DFT results

We ran r²SCAN+rVV10 on Bi₂In₂Te₅ (space group No. 164) and found that its constant-volume heat capacity (Cv, 50 K) is 144.0 J/(mol K), its constant-volume heat capacity (Cv, 100 K) is 197.1 J/(mol K), its constant-volume heat capacity (Cv, 200 K) is 216.9 J/(mol K), its constant-volume heat capacity (Cv, 298 K) is 221.4 J/(mol K), its constant-volume heat capacity (Cv, 600 K) is 223.2 J/(mol K) and its constant-volume heat capacity (Cv, 1000 K) is 224.1 J/(mol K).

We ran r2SCAN on CuZn₂F₈ (space group No. 12) and found that its constant-volume heat capacity (Cv, 50 K) is 41 J/(mol K), its constant-volume heat capacity (Cv, 100 K) is 111 J/(mol K), its constant-volume heat capacity (Cv, 200 K) is 197 J/(mol K), its constant-volume heat capacity (Cv, 298 K) is 233 J/(mol K), its constant-volume heat capacity (Cv, 600 K) is 263 J/(mol K) and its constant-volume heat capacity (Cv, 1000 K) is 271 J/(mol K).

We ran r²SCAN+rVV10 on RbCaBr3 (space group Pnma) and found that its constant-volume heat capacity (Cv, 50 K) is 71.5 J/(mol K), its constant-volume heat capacity (Cv, 100 K) is 102.5 J/(mol K), its constant-volume heat capacity (Cv, 200 K) is 118.0 J/(mol K), its constant-volume heat capacity (Cv, 298 K) is 121.5 J/(mol K), its constant-volume heat capacity (Cv, 600 K) is 124.0 J/(mol K) and its constant-volume heat capacity (Cv, 1000 K) is 124.5 J/(mol K).

When CsGdCdSe₃ (space group No. 63) is calculated with r²SCAN+rVV10, the constant-volume heat capacity (Cv, 50 K) is 75.0 J/(mol K), the constant-volume heat capacity (Cv, 100 K) is 119.4 J/(mol K), the constant-volume heat capacity (Cv, 200 K) is 140.4 J/(mol K), the constant-volume heat capacity (Cv, 298 K) is 145.2 J/(mol K), the constant-volume heat capacity (Cv, 600 K) is 148.8 J/(mol K) and the constant-volume heat capacity (Cv, 1000 K) is 149.4 J/(mol K).

When Li₄TaNb₃O₁₂ (space group No. 146) is calculated with r2SCAN, the constant-volume heat capacity (Cv, 50 K) is 36 J/(mol K), the constant-volume heat capacity (Cv, 100 K) is 134 J/(mol K), the constant-volume heat capacity (Cv, 200 K) is 294 J/(mol K), the constant-volume heat capacity (Cv, 298 K) is 376 J/(mol K), the constant-volume heat capacity (Cv, 600 K) is 460 J/(mol K) and the constant-volume heat capacity (Cv, 1000 K) is 484 J/(mol K).

We ran r2SCAN on TlTaS₃ (space group No. 62) and found that its constant-volume heat capacity (Cv, 50 K) is 46.0 J/(mol K), its constant-volume heat capacity (Cv, 100 K) is 76.5 J/(mol K), its constant-volume heat capacity (Cv, 200 K) is 105.5 J/(mol K), its constant-volume heat capacity (Cv, 298 K) is 115.0 J/(mol K), its constant-volume heat capacity (Cv, 600 K) is 122.0 J/(mol K) and its constant-volume heat capacity (Cv, 1000 K) is 124.0 J/(mol K).

When In3S4 (space group Fd-3m) is calculated with r2SCAN, the constant-volume heat capacity (Cv, 50 K) is 58.1 J/(mol K), the constant-volume heat capacity (Cv, 100 K) is 114.1 J/(mol K), the constant-volume heat capacity (Cv, 200 K) is 154.0 J/(mol K), the constant-volume heat capacity (Cv, 298 K) is 165.2 J/(mol K), the constant-volume heat capacity (Cv, 600 K) is 172.2 J/(mol K) and the constant-volume heat capacity (Cv, 1000 K) is 173.6 J/(mol K).

When TiSnO4 (space group I-4m2) is calculated with r2SCAN, the constant-volume heat capacity (Cv, 50 K) is 13.2 J/(mol K), the constant-volume heat capacity (Cv, 100 K) is 41.4 J/(mol K), the constant-volume heat capacity (Cv, 200 K) is 86.4 J/(mol K), the constant-volume heat capacity (Cv, 298 K) is 111.0 J/(mol K), the constant-volume heat capacity (Cv, 600 K) is 137.4 J/(mol K) and the constant-volume heat capacity (Cv, 1000 K) is 144.6 J/(mol K).

We ran r²SCAN+rVV10 on Ca₃BiTe (space group No. 64) and found that its constant-volume heat capacity (Cv, 50 K) is 55.0 J/(mol K), its constant-volume heat capacity (Cv, 100 K) is 95.0 J/(mol K), its constant-volume heat capacity (Cv, 200 K) is 116.0 J/(mol K), its constant-volume heat capacity (Cv, 298 K) is 120.5 J/(mol K), its constant-volume heat capacity (Cv, 600 K) is 123.5 J/(mol K) and its constant-volume heat capacity (Cv, 1000 K) is 124.5 J/(mol K).

We ran r2SCAN on wurtz-stannite Cu₂CdSiSe₄ and found that its constant-volume heat capacity (Cv, 50 K) is 72.0 J/(mol K), its constant-volume heat capacity (Cv, 100 K) is 131.2 J/(mol K), its constant-volume heat capacity (Cv, 200 K) is 173.6 J/(mol K), its constant-volume heat capacity (Cv, 298 K) is 186.4 J/(mol K), its constant-volume heat capacity (Cv, 600 K) is 196.0 J/(mol K) and its constant-volume heat capacity (Cv, 1000 K) is 198.4 J/(mol K).

We ran r2SCAN on CdZn₃O₄ (space group No. 31) and found that its constant-volume heat capacity (Cv, 50 K) is 37.6 J/(mol K), its constant-volume heat capacity (Cv, 100 K) is 77.6 J/(mol K), its constant-volume heat capacity (Cv, 200 K) is 133.6 J/(mol K), its constant-volume heat capacity (Cv, 298 K) is 162.4 J/(mol K), its constant-volume heat capacity (Cv, 600 K) is 188.8 J/(mol K) and its constant-volume heat capacity (Cv, 1000 K) is 195.2 J/(mol K).

When Mg₃MoN₄ (space group No. 31) is calculated with r2SCAN, the constant-volume heat capacity (Cv, 50 K) is 11.2 J/(mol K), the constant-volume heat capacity (Cv, 100 K) is 44.0 J/(mol K), the constant-volume heat capacity (Cv, 200 K) is 104.0 J/(mol K), the constant-volume heat capacity (Cv, 298 K) is 140.0 J/(mol K), the constant-volume heat capacity (Cv, 600 K) is 180.0 J/(mol K) and the constant-volume heat capacity (Cv, 1000 K) is 192.0 J/(mol K).